DFT results

Task: estimate the r2SCAN+SOC result for NbRuN in P4/nmm.
Answer: conventional cell volume (Z = 2) 71.90 Å³

Q: What does optB88-vdW give for CdI2-type HfSe2?
A: The conventional cell volume is 77.06 Å³, the number of formula units Z is 1 and the volume per atom is 25.69 Å³.

Q: What does HSEsol give for A15 Mo3Ga in Pm-3n?
A: The conventional cell volume is 116.7 Å³, the number of formula units Z is 2 and the volume per atom is 14.59 Å³.

Q: What does PBEsol give for CaInSbSe in R3m, No. 160?
A: The conventional cell volume (hexagonal axes) is 421.9 Å³ and the number of formula units Z is 3.

Task: estimate the HSEsol result for In2Al4P3As3 in P3m1.
Answer: conventional cell volume (Z = 1) 274.8 Å³ and volume per atom 22.90 Å³

Task: estimate the PBEsol result for Ti4GeSi in P4/mcc, No. 124.
Answer: conventional cell volume 185.5 Å³ and number of formula units Z 2

Q: What does r2SCAN give for Sc3InN4 in P4/mmm, No. 123?
A: The conventional cell volume is 93.70 Å³ and the number of formula units Z is 1.

Task: estimate the MACE-MPA-0 (a learned potential that was trained on PBE), at its own relaxed structure and not DFT's result for cubic InAs in F-43m, No. 216.
Answer: conventional cell volume 237.8 Å³, number of formula units Z 4 and volume per atom 29.72 Å³

Q: What does r2SCAN+rVV10 give for Cs2MgU2Se6 in C2/m, No. 12?
A: The conventional cell volume is 744.5 Å³ and the number of atoms in the cell is 22.

Q: What does rSCAN give for ordered Mg0.5Cd0.5O in P4/mmm, No. 123?
A: The conventional cell volume is 46.35 Å³ and the number of atoms in the cell is 4.

Q: What does r2SCAN give for Cd4ZnHgSe5Te in Cm, No. 8?
A: The conventional cell volume (24 atoms) is 694.0 Å³ and the volume per atom is 28.92 Å³.

Q: What does PET-OMat-S (machine-learned potential) give for Na12Au2CuAgO8 in Amm2?
A: The conventional cell volume (48 atoms) is 879.3 Å³.

Q: What does revPBE+D3 give for zinc-blende CdS in F-43m, No. 216?
A: The conventional cell volume (8 atoms) is 198.7 Å³ and the volume per atom is 24.84 Å³.

Q: What does PBEsol give for LuAlCO in R-3m?
A: The conventional cell volume (hexagonal axes, 24 atoms) is 301.7 Å³.

Task: estimate the r2SCAN+rVV10 result for BiIrSe in P-3m1.
Answer: conventional cell volume (6 atoms) 149.5 Å³ and volume per atom 24.91 Å³

Q: What does PBEsol give for Sr2Pd4ZnPb3 in P-4m2, No. 115?
A: The conventional cell volume (10 atoms) is 232.7 Å³.

Q: What does r2SCAN give for Ag3GeF7 in Cm, No. 8?
A: The conventional cell volume (Z = 2) is 306.7 Å³.

Task: estimate the PBEsol+D3(BJ) result for K3AlF6 in I4/m.
Answer: conventional cell volume 295.7 Å³ and number of formula units Z 2

Task: estimate the r2SCAN result for ordered ZnS0.4Se0.6 in Imm2, No. 44.
Answer: conventional cell volume 428.2 Å³ and number of atoms in the cell 20

Task: estimate the PBE+D3(BJ) result for LiNbNCl in P-6m2, No. 187.
Answer: conventional cell volume (Z = 2) 101.4 Å³

Task: estimate the PET-MAD-S 1.6 (machine-learned potential) result for In2GaP2As in Imm2, No. 44.
Answer: conventional cell volume 296.3 Å³ and number of formula units Z 2

Q: What does PET-OMat-S (machine-learned potential) give for cubic CsCdCl3 in Pm-3m, No. 221?
A: The conventional cell volume (5 atoms) is 151.5 Å³.

Q: What does RPBE give for rammelsbergite (NiAs2) in Pnnm, No. 58?
A: The conventional cell volume (6 atoms) is 102.7 Å³ and the volume per atom is 17.11 Å³.

Q: What does PBEsol give for Heusler MnPd2Sb in Fm-3m?
A: The conventional cell volume is 258.0 Å³ and the number of atoms in the cell is 16.